Calculated properties

crystal, space group, system, theory, strain perpendicular to the (11-20) plane [%]
CV2, P-3m1, -2% biaxial strain in the (11-20) plane, DFT (r2SCAN), 1.152